crystal & symmetry & theory & result \\
\hline
tetraarsenic trisulfide & No. 62 & HSE06+D3 & unit-cell volume (28 atoms) 680.7 Å³ \\
SrCaAg & No. 12 & r2SCAN+SOC & unit-cell volume 425.5 Å³; number of atoms in the cell 12; volume per atom 35.45 Å³ \\
K3ScTe3 & No. 12 & r2SCAN+rVV10 & unit-cell volume (28 atoms) 1146 Å³ \\
P8Cl & No. 12 & r2SCAN+rVV10 & unit-cell volume (36 atoms) 740.5 Å³; volume per atom 20.57 Å³ \\
Hf2Ta3NbC6 & Pm & MACE-MPA-0 (machine-learned potential) & unit-cell volume (12 atoms) 139.0 Å³; volume per atom 11.59 Å³ \\
RhCu & No. 187 & SCAN & unit-cell volume 25.38 Å³; number of atoms in the cell 2; volume per atom 12.69 Å³ \\
bismuth niobate & No. 65 & MACE-MPA-0+D3(BJ) (machine-learned potential) & unit-cell volume 173.5 Å³; number of formula units Z 2 \\
Ba3Pb2Nb4O15 & P3m1 & HSE & unit-cell volume (Z = 1) 335.4 Å³ \\
Rb2SnTe3 & No. 2 & r2SCAN+rVV10 & unit-cell volume (12 atoms) 509.8 Å³; volume per atom 42.48 Å³ \\
ZrPtSi2 & No. 31 & GGA-PBEsol & unit-cell volume (Z = 2) 123.8 Å³ \\
HfZr5N6 & No. 12 & r²SCAN & unit-cell volume 287.5 Å³; number of atoms in the cell 24; volume per atom 11.98 Å³ \\
Mg2PtSn & No. 194 & GGA-PBEsol & unit-cell volume 154.7 Å³; number of atoms in the cell 8 \\
YbFe2O4 & No. 12 & GGA-PBEsol & unit-cell volume (14 atoms) 164.5 Å³; volume per atom 11.75 Å³ \\
lithium chromate & No. 148 & r²SCAN & unit-cell volume (hexagonal axes) 1569 Å³; number of atoms in the cell 126; volume per atom 12.45 Å³ \\
cubic perovskite lanthanum aluminate & - & HSE & unit-cell volume (5 atoms) 53.85 Å³ \\
YNiNbO5 & No. 12 & r2SCAN+U & unit-cell volume 1854 Å³; number of atoms in the cell 160 \\
W2Si2SeS7 & No. 7 & HSE06+D3 & unit-cell volume (24 atoms) 535.4 Å³ \\
Ca3In4O9 & No. 155 & SevenNet-l3i5 (machine-learned potential) & unit-cell volume (hexagonal axes, Z = 3) 686.3 Å³ \\
hcp Sc & P63/mmc & r2SCAN+rVV10 & unit-cell volume (2 atoms) 49.49 Å³; volume per atom 24.75 Å³ \\
dizirconium silicide & No. 62 & GGA-PBEsol & unit-cell volume 229.8 Å³; number of formula units Z 4; volume per atom 19.15 Å³ \\
WMoSe2Te2 & C2/m & SevenNet-l3i5+D3(BJ) (machine-learned potential) & unit-cell volume 531.3 Å³; number of formula units Z 4 \\
PbBiAsSe5 & No. 2 & GGA-PBEsol & unit-cell volume (16 atoms) 427.6 Å³; volume per atom 26.72 Å³ \\
GaBi & R-3m & GGA-PBE & unit-cell volume (hexagonal axes, 6 atoms) 161.6 Å³ \\
ZnSi2S & R3m & HSE & unit-cell volume (hexagonal axes) 241.9 Å³; number of formula units Z 3 \\
HfGe & No. 194 & GGA-PBEsol & unit-cell volume 77.02 Å³; number of atoms in the cell 4 \\
zinc diphosphide & No. 98 & LDA & unit-cell volume 210.9 Å³; number of atoms in the cell 12 \\
VNi2Al3 & No. 123 & GGA-PBEsol & unit-cell volume (6 atoms) 75.10 Å³ \\
Rb3CuO2 & No. 92 & r2SCAN+U & unit-cell volume 560.4 Å³; number of formula units Z 4; volume per atom 23.35 Å³ \\
ruthenium disulfide & No. 58 & HSE & unit-cell volume (Z = 2) 90.18 Å³ \\
K2PbNiF6 & No. 59 & r2SCAN+U & unit-cell volume 336.4 Å³; number of formula units Z 2 \\
Cu2Bi2O7 & No. 12 & GGA-PBEsol & unit-cell volume 321.3 Å³; number of formula units Z 2 \\
wurtzite mercury telluride & - & r2SCAN+rVV10 & unit-cell volume 139.1 Å³; number of formula units Z 2 \\